DFT results

Task: estimate the r2SCAN result for CdPb₂SnTe₄ (P2/m).
Answer: average distance from the Cd site to its 6 nearest neighbors 3.098 Å